Simulation summary

r2SCAN meta-GGA predicts that Ru2Eu5O12 (space group C2/m, no. 12) has a S_vib at 50 K of 28 J/(mol K), a S_vib at 100 K of 103 J/(mol K), a S_vib at 200 K of 268 J/(mol K), a S_vib at 298 K of 408 J/(mol K), a S_vib at 600 K of 701 J/(mol K) and a S_vib at 1000 K of 935 J/(mol K).